Formula, Space group, Functional, Result
Rh6LaGe3Sb, "P-6m2, hexagonal", r2SCAN, electronic density of states N(E_F) with SO coupling 0.40 per eV per atom
Hg3Tl, Pm-3m, r2SCAN, electronic density of states N(E_F) with SO coupling 0.30 per eV per atom
MgAg2SbS4, "I-4, tetragonal", r²SCAN+rVV10, electronic density of states N(E_F) with SO coupling 0.26 per eV per atom
Pt9Ti2Y, "P4/mmm, tetragonal", r2SCAN, electronic density of states N(E_F) with SO coupling 0.33 per eV per atom; cohesion energy calculated with SO coupling 5.93 eV atom⁻¹
RhTaP, "P-62m, hexagonal", r2SCAN, electronic density of states N(E_F) with SO coupling 0.36 per eV per atom; cohesion energy calculated with SO coupling 6.22 eV atom⁻¹
Mn5Sb2, "Ibam, orthorhombic", r2SCAN, electronic density of states N(E_F) with SO coupling 0.41 per eV per atom
PtLaCa, "F-43m, cubic", r2SCAN, electronic density of states N(E_F) with SO coupling 1.33 per eV per atom; cohesion energy calculated with SO coupling 4.49 eV atom⁻¹
SnNi4Y2Ge3, "P-4m2, tetragonal", r2SCAN, electronic density of states N(E_F) with SO coupling 0.55 per eV per atom
Ga3Cu2Hf, "Cmmm, orthorhombic", r2SCAN, electronic density of states N(E_F) with SO coupling 0.31 per eV per atom
Al2Zr5Sb, "I4/mcm, tetragonal", r2SCAN, electronic density of states N(E_F) with SO coupling 0.97 per eV per atom
SnPdAs, "P21/c, monoclinic", r2SCAN, electronic density of states N(E_F) with SO coupling 0.17 per eV per atom
La2Rh4BiSb3, P-4m2, r2SCAN, electronic density of states N(E_F) with SO coupling 0.57 per eV per atom
ZnPtLa2, "P21/m, monoclinic", r2SCAN, electronic density of states N(E_F) with SO coupling 0.69 per eV per atom; cohesion energy calculated with SO coupling 4.36 eV atom⁻¹
Al4IrBa, "Pmma, orthorhombic", r2SCAN, electronic density of states N(E_F) with SO coupling 0.35 per eV per atom
TiSm3Sb5, "P63/mcm, hexagonal", r²SCAN+rVV10, electronic density of states N(E_F) with SO coupling 0.28 per eV per atom
La3YBi4, Cmmm, r²SCAN+rVV10, electronic density of states N(E_F) with SO coupling 0.14 per eV per atom
Tl5NpS4, C2/m, r²SCAN+rVV10, electronic density of states N(E_F) with SO coupling 0.23 per eV per atom
Pt9MnTi2, "P4/mmm, tetragonal", r2SCAN, electronic density of states N(E_F) with SO coupling 0.61 per eV per atom; cohesion energy calculated with SO coupling 5.69 eV atom⁻¹
Pt4Rh, "R-3m, rhombohedral", r2SCAN, electronic density of states N(E_F) with SO coupling 1.28 per eV per atom; cohesion energy calculated with SO coupling 5.17 eV atom⁻¹
Ag2PtPd, "P63/mmc, hexagonal", r2SCAN, electronic density of states N(E_F) with SO coupling 0.45 per eV per atom
WV8, "I4/mmm, tetragonal", r2SCAN, electronic density of states N(E_F) with SO coupling 1.32 per eV per atom; cohesion energy calculated with SO coupling 4.98 eV atom⁻¹
Cu3BiK2F12, "R-3m, rhombohedral", r2SCAN, electronic density of states N(E_F) with SO coupling 0.05 per eV per atom
ZrSb2 (zirconium diantimonide), "I4/mcm, tetragonal", r2SCAN, electronic density of states N(E_F) with SO coupling 0.13 per eV per atom
AgPt7, "Fm-3m, cubic", r2SCAN, electronic density of states N(E_F) with SO coupling 1.31 per eV per atom
PtNbTa3, "P21/m, monoclinic", r2SCAN, electronic density of states N(E_F) with SO coupling 0.64 per eV per atom; cohesion energy calculated with SO coupling 7.13 eV atom⁻¹
Rh4Zn2InSn, P4/mmm, r2SCAN, electronic density of states N(E_F) with SO coupling 0.16 per eV per atom
Pd2RuHf3, "P4/mmm, tetragonal", r2SCAN, electronic density of states N(E_F) with SO coupling 0.54 per eV per atom
SnY2Sb, "Cmcm, orthorhombic", r²SCAN+rVV10, electronic density of states N(E_F) with SO coupling 0.35 per eV per atom
Fe8WHf3, "R3m, rhombohedral", r2SCAN, electronic density of states N(E_F) with SO coupling 0.60 per eV per atom; cohesion energy calculated with SO coupling 5.33 eV atom⁻¹
In4Au2Pr, "Pnma, orthorhombic", r2SCAN, electronic density of states N(E_F) with SO coupling 0.28 per eV per atom
ordered Sc2Te2.5S0.5, "C2/m, monoclinic", r²SCAN+rVV10, electronic density of states N(E_F) with SO coupling 0.19 per eV per atom
Ba6SbI3Br2, "C2/m, monoclinic", r²SCAN+rVV10, electronic density of states N(E_F) with SO coupling 0.53 per eV per atom